DFT-HSE06 gives K₃Si₃N₅ (space group P-1) a unit cell volume (Z = 2) of 301.0 Å³.